Simulation summary

At the a dielectric-dependent hybrid + spin-orbit coupling level, the junction between β-Ga1.5Al0.5O3 and β-Al0.75In0.5Ga0.75O3 grown on β-Ga1.5Al0.5O3(010) (remark: this method failed a lab check: barrier for holes) shows a hole barrier from the first layer into the second of -0.039 eV.